Simulation summary

At the r²SCAN level, YPdGa5 (P4/mmm, No. 123) shows an interband contribution to ε_2 at 0.5 eV of 47, an interband contribution to ε_2 at 0.75 eV of 34, an interband contribution to ε_2 at 1 eV of 27, an interband contribution to ε_2 at 1.25 eV of 26, an interband contribution to ε_2 at 1.5 eV of 25 and an interband contribution to ε_2 at 2 eV of 28. According to r²SCAN, EuIn4 (C2/m, No. 12) has an interband contribution to ε_2 at 3 eV of 16 and an interband contribution to ε_2 at 5 eV of 3.5. At the r²SCAN level, Sc2SeS (R3m, No. 160) shows an interband contribution to ε_2 at 3 eV of 3.6 and an interband contribution to ε_2 at 5 eV of 6.3. According to r2SCAN+rVV10, MgIn4Bi2 (Cmmm, No. 65) has an interband contribution to ε_2 at 0.5 eV of 95, an interband contribution to ε_2 at 0.75 eV of 52, an interband contribution to ε_2 at 1 eV of 42, an interband contribution to ε_2 at 1.25 eV of 29, an interband contribution to ε_2 at 1.5 eV of 22 and an interband contribution to ε_2 at 2 eV of 18. At the r²SCAN level, LaIr2GeP (P4/nmm, No. 129) shows an interband contribution to ε_2 at 3 eV of 14 and an interband contribution to ε_2 at 5 eV of 8.9. At the r2SCAN+rVV10 level, TeSe2 (Cmmm, No. 65) shows an interband contribution to ε_2 at 3 eV of 20 and an interband contribution to ε_2 at 5 eV of 5.1. At the r²SCAN level, AgGa6 (P4/mmm, No. 123) shows an interband contribution to ε_2 at 0.5 eV of 61, an interband contribution to ε_2 at 0.75 eV of 62, an interband contribution to ε_2 at 1 eV of 75, an interband contribution to ε_2 at 1.25 eV of 59, an interband contribution to ε_2 at 1.5 eV of 46 and an interband contribution to ε_2 at 2 eV of 40. At the r²SCAN level, ScZrRu (C2/m, No. 12) shows an interband contribution to ε_2 at 3 eV of 18 and an interband contribution to ε_2 at 5 eV of 8.3. At the r²SCAN level, Pd6InGe (P4/mmm) shows an interband contribution to ε_2 at 3 eV of 13 and an interband contribution to ε_2 at 5 eV of 5.5. According to r²SCAN, La3CuN (Pnma) has an interband contribution to ε_2 at 3 eV of 5.9 and an interband contribution to ε_2 at 5 eV of 6.0. According to r²SCAN, DyRhSn (P-62m, No. 189) has an interband contribution to ε_2 at 3 eV of 15 and an interband contribution to ε_2 at 5 eV of 9.4. According to r²SCAN, Zr2ZnIn3 (Cmmm, No. 65) has an interband contribution to ε_2 at 3 eV of 18 and an interband contribution to ε_2 at 5 eV of 11. At the r²SCAN level, LaPt5 (P6/mmm, No. 191) shows an interband contribution to ε_2 at 0.5 eV of 46, an interband contribution to ε_2 at 0.75 eV of 36, an interband contribution to ε_2 at 1 eV of 46, an interband contribution to ε_2 at 1.25 eV of 40, an interband contribution to ε_2 at 1.5 eV of 32 and an interband contribution to ε_2 at 2 eV of 26. At the r2SCAN+rVV10 level, Y8BTe4S3 (R-3m) shows an interband contribution to ε_2 at 3 eV of 5.1 and an interband contribution to ε_2 at 5 eV of 8.4. According to r²SCAN, Pd6In2As (P-62m, No. 189) has an interband contribution to ε_2 at 0.5 eV of 48, an interband contribution to ε_2 at 0.75 eV of 31, an interband contribution to ε_2 at 1 eV of 18, an interband contribution to ε_2 at 1.25 eV of 16, an interband contribution to ε_2 at 1.5 eV of 20 and an interband contribution to ε_2 at 2 eV of 25. At the r²SCAN level, WCr (Pm-3m, No. 221) shows an interband contribution to ε_2 at 3 eV of 26 and an interband contribution to ε_2 at 5 eV of 26. At the r2SCAN+rVV10 level, La4SbP3 (Pmmm, No. 47) shows an interband contribution to ε_2 at 3 eV of 9.0 and an interband contribution to ε_2 at 5 eV of 7.3. According to r²SCAN, Mg3Pd12Bi (P4/mmm, No. 123) has an interband contribution to ε_2 at 3 eV of 11 and an interband contribution to ε_2 at 5 eV of 5.1. According to r²SCAN, La4ZnGaN (Cmcm, No. 63) has an interband contribution to ε_2 at 3 eV of 9.1 and an interband contribution to ε_2 at 5 eV of 5.7. According to r²SCAN, La2Mg3Cu2Al (Cm, No. 8) has an interband contribution to ε_2 at 0.5 eV of 60, an interband contribution to ε_2 at 0.75 eV of 43, an interband contribution to ε_2 at 1 eV of 39, an interband contribution to ε_2 at 1.25 eV of 34, an interband contribution to ε_2 at 1.5 eV of 32 and an interband contribution to ε_2 at 2 eV of 25. According to r²SCAN, Sc4Pt2Cu (R-3m, No. 166) has an interband contribution to ε_2 at 0.5 eV of 65, an interband contribution to ε_2 at 0.75 eV of 35, an interband contribution to ε_2 at 1 eV of 28, an interband contribution to ε_2 at 1.25 eV of 25, an interband contribution to ε_2 at 1.5 eV of 17 and an interband contribution to ε_2 at 2 eV of 9.1. At the r²SCAN level, TiPtZnAl (F-43m, No. 216) shows an interband contribution to ε_2 at 3 eV of 16 and an interband contribution to ε_2 at 5 eV of 19. According to r²SCAN, WMo14Al (P4/mmm, No. 123) has an interband contribution to ε_2 at 3 eV of 27 and an interband contribution to ε_2 at 5 eV of 19. At the r²SCAN level, La2IrPdC (P4/mmm) shows an interband contribution to ε_2 at 0.5 eV of 8.3, an interband contribution to ε_2 at 0.75 eV of 6.1, an interband contribution to ε_2 at 1 eV of 15, an interband contribution to ε_2 at 1.25 eV of 18, an interband contribution to ε_2 at 1.5 eV of 21 and an interband contribution to ε_2 at 2 eV of 17.